| Formula | Space group | Method | Remark | Result |
|---|---|---|---|---|
| AlMnSi | I4/mmm | optB86b-vdW | - | conventional cell volume 162.9 Å³; number of formula units Z 4 |
| rocksalt SSr | Fm-3m | DFT-r2SCAN | - | unit cell volume (Z = 4) 220.7 Å³; volume per atom 27.59 Å³ |
| ZrC2O5 | P-1 | r2SCAN+rVV10 | - | conventional cell volume 807.0 Å³; number of formula units Z 8 |
| α-quartz O₂Si | P3₁21 | Tersoff (force field) | - | conventional cell volume 123.6 Å³; number of formula units Z 3 |
| hexagonal Na₃P | P6₃/mmc | DFT-PBEsol | - | cell volume V (Z = 2) 184.4 Å³ |
| HfNi₂Si₂ | I4/mmm | HSEsol | - | conventional cell volume (Z = 2) 130.7 Å³; volume per atom 13.07 Å³ |
| Cu₂O | Pn-3m | PET-OMat-S (machine-learned potential) | - | volume of the unit cell (Z = 2) 78.56 Å³ |
| orthorhombic InS | Pnnm | DFT-r2SCAN | doubtful: it relaxed to a cell whose proportions differ from the given one's by over 8% | cell volume V 198.8 Å³; number of formula units Z 4 |
| As₂Pd₆Se₁₁ | P1 | DFT-r2SCAN | - | volume of the conventional unit cell (Z = 1) 489.6 Å³ |
| AlCo₃S₄ | I-42m | MACE-MPA-0 (machine-learned potential) | - | unit-cell volume 264.8 Å³; number of formula units Z 2 |
| AgCaGa₃ | Fmm2 | PET-MAD-S 1.6 (machine-learned potential) | - | unit-cell volume 401.3 Å³; number of formula units Z 4 |
| HgSe₂Ti | R3m | DFT-PBEsol | - | unit-cell volume (hexagonal axes, 12 atoms) 272.8 Å³ |
| CLaSi₂V₂ | P4/mmm | vdW-DF2 | - | volume of the conventional unit cell (Z = 1) 98.79 Å³ |
| As₂BiPZn₃ | P-6m2 | DFT-r2SCAN | - | cell volume (7 atoms) 186.1 Å³; volume per atom 26.58 Å³ |
| MgPbP2O8 | C2/m | r2SCAN+rVV10 | - | unit cell volume (Z = 2) 281.0 Å³ |
| HNa | Fm-3m | DFT-r2SCAN | - | conventional cell volume 110.2 Å³; number of atoms in the cell 8; volume per atom 13.77 Å³ |
| SSeZn₂ | R3m | DFT-PBE | - | volume of the unit cell (hexagonal axes) 262.3 Å³; number of formula units Z 3 |
| B₄Ca₂Co₂Rh₃ | Fmmm | DFT-HSE06 | - | conventional cell volume (44 atoms) 550.8 Å³; volume per atom 12.52 Å³ |
| TmCo6Ge6 | P6/mmm | DFT-r2SCAN | - | cell volume 171.2 Å³; number of atoms in the cell 13; volume per atom 13.17 Å³ |
| PPbSbZn | Pmm2 | PET-MAD-S 1.6 (machine-learned potential) | - | unit cell volume (Z = 1) 113.0 Å³ |
| Ag₃Au₅ | Amm2 | DFT-HSE06 | - | volume of the unit cell 281.7 Å³; number of atoms in the cell 16 |
| Na₂O₄S | Cmcm | DFT-r2SCAN | - | cell volume (28 atoms) 344.7 Å³ |
| sulvanite-type Cu₃Te₄V | P-43m | DFT-r2SCAN | - | cell volume (8 atoms) 205.9 Å³; volume per atom 25.74 Å³ |
| Be₂Ge₃O₈ | P2₁/c | DFT-r2SCAN | - | unit cell volume (Z = 2) 230.6 Å³ |